According to HSE, SrCa2CdO4 (space group Cmmm, #65) has a calculated band gap of 4.10 eV.